Simulation summary

When CuTeSe2 (space group Cm) is calculated with r²SCAN+rVV10, the 400–700 nm absorption cross section per volume of a sphere in water in the small-particle limit is 22 μm²/μm³ and the 700–1350 nm absorption cross section per volume of a sphere in water in the small-particle limit is 9.3 μm²/μm³.
When CaLaGe3 (space group Cmcm, No. 63) is calculated with DFT (r2SCAN), the density of states at the Fermi level is 0.37 per eV per atom.
When Sc2HfTaOs4 (space group P4/mmm, No. 123) is calculated with DFT (r2SCAN), the heat of formation is -0.63 eV/atom.
We ran DFT (r2SCAN) on Ba8RhPdAg2 (space group P2/m, No. 10) and found that its density of states at the Fermi level is 0.47 per eV per atom.
We ran DFT (r2SCAN) on Co7Fe2Si3O16 (space group R3m, No. 160) and found that its mean atomic volume is 9.8 A^3/atom.
We ran r²SCAN+rVV10 on Cs3GaP2 (space group P21/c, No. 14) and found that its ΔE_hull is 0.0 meV atom⁻¹, its E_coh is 2.68 eV/atom and its ρ is 3.97 g/cm3.
When trigonal Si3N4(10-10)/perovskite YScO3(001) is calculated with r²SCAN+rVV10, the work of separation is 4.31 J m⁻², the minimum distance across the interface d_min is 1.68 Å and the potential step due to the interface dipole is 4.48 eV.
We ran hybrid DFT (HSE06) on BaYSe2F (space group P4/mmm, No. 123) (-3% (001) biaxial strain, out-of-plane dimension fixed) and found that its computed smallest direct gap is 2.676 eV.